Calculated properties

[OFR2] MnPdTe in R3m, rhombohedral: net moment = 0.00 μB/formula unit
[r2SCAN] Sc3Ta2TlB8Bi in P3m1, trigonal: net moment = 0.00 μB/formula unit
[optPBE-vdW] Re3Fe3Ga2 in Pmmm (remark: another spin order may be lower): net moment = 6.42 μB/formula unit
[r2SCAN+rVV10] BaSrPt2P2 in P-3m1, trigonal: net moment = 0.00 μB/formula unit
[HSE06] ZnAs2 in I4122, tetragonal: net moment = 0.00 μB/formula unit
[r2SCAN] La5Gd3O12 in P1, triclinic: net moment = 7.0 μB/formula unit
[r2SCAN] Co2FeO4 in Imma, orthorhombic: net moment = 2.00 μB/formula unit
[r2SCAN] CeHS in P63/mmc: net moment = 1.00 μB/formula unit
[r2SCAN] TbCr6Ge6 in Amm2, orthorhombic (remark: 4f moments left out): net moment = 0.00 μB/formula unit
[r2SCAN] Sc3NiH4 in P4/mmm, tetragonal: net moment = 0.00 μB/formula unit
[r2SCAN+rVV10] NaSi2N3 in Cmc21, orthorhombic: net moment = 0.00 μB/formula unit
[r2SCAN] LiCa2Pt in Fm-3m, cubic: net moment = 0.00 μB/formula unit